Ce5P4S (space group No. 71) was studied in r2SCAN meta-GGA, where its V/N equals 25.9 Å^3/atom.
Within r²SCAN+rVV10, CdHg2S3 (space group No. 44) is found to have an enthalpy of formation of -0.45 eV atom⁻¹.
In experiments on GeSe2 (P21/c), the band gap is 2.5 eV (crystalline). β-germanium diselenide (space group No. 14) was studied in HSE06 hybrid DFT, where its calculated smallest direct gap equals 2.44 eV and its calculated E_g (with SOC) equals 2.40 eV.
In the lab, GaN (P63mc) shows a band gap of 3.4 eV (wurtzite, at Γ). Within revTPSS, wurtzite GaN (space group P63mc) is found to have a calculated smallest direct gap of 1.63 eV.
TlSrSeCl (space group No. 160) was studied in r²SCAN+rVV10 shifted to the HSE06 gap, where its energy at which direct absorption first reaches 1 per micrometre equals 3.36 eV, its calculated optical absorption onset relative to E_g equals 0.20 eV, its energy at which direct absorption first reaches 10 per micrometre equals 3.93 eV, its absorption coefficient at 589 nm from direct transitions equals 0.00 per μm and its ideal solar conversion efficiency of a 0.5 micron thick PV cell without phonon-assisted absorption equals 2.0 %.
Within r²SCAN+rVV10, potassium tetrachloropalladate(II) (K2PdCl4) (space group No. 123) (temperature: 300 K) is found to have a lattice thermal conductivity along the a axis of 0.99 W/(m K), a lattice thermal conductivity along the b axis of 0.99 W/(m K) and a lattice thermal conductivity κ_l in the c direction of 0.89 W/(m K).
Ta4BTe8 (space group No. 55) was studied in r²SCAN+rVV10, where its product of resistivity and electron mean free path along the least favourable axis equals 216 ×10⁻¹⁶ Ω m².
Within HSE06 hybrid DFT, the (001) face of zirconium monosulfide (ZrS) (space group No. 109) (S-terminated, with Zr beneath, from the bulk band edges) is found to have a surface electron affinity χ of 4.04 eV.
Within r²SCAN+rVV10, amorphous Sb27Ge17Se56 (remark: a learned potential made the glass; this method failed its lab check; its conductivities tend to be low) is found to have a κ_AF(100 K) of 0.144 W/(m K), a κ_AF(150 K) of 0.152 W/(m K), a κ_AF(200 K) of 0.156 W/(m K), a κ_AF(250 K) of 0.157 W/(m K), a κ_AF(400 K) of 0.159 W/(m K) and a κ_AF(500 K) of 0.160 W/(m K).
Within r2SCAN meta-GGA, YMn2AlC (space group No. 63) is found to have a zz component of the Y electric-field-gradient tensor in its principal axis system of -1.82 ×10²¹ V/m², an Y quadrupolar asymmetry parameter η_Q of 0.58, a zz component of the Mn electric-field-gradient tensor in its principal axis system of 4.52 ×10²¹ V/m², a Mn quadrupolar asymmetry parameter η_Q of 0.94, a Mn quadrupolar coupling constant C_Q (absolute value) of 36.1 MHz and a highest Mn NQR frequency of 9.63 MHz.
Within r2SCAN meta-GGA, SbP3O9 (space group Cc) is found to have a conduction-band density-of-states effective mass of 1.8 m0, a N_c at room temperature of 6e+19 cm^-3, an energy separation to the next conduction band of 0.49 eV, a m_h* of 10 m0, a density of states effective mass of holes of 11 m0 and an effective density of states in the valence band at room temperature of 9.2e+20 cm^-3.
tetracyanoethylene (C6N4) (space group No. 136) was studied in HSE06 hybrid DFT, where its net magnetic moment μ equals 0.00 μB per atom.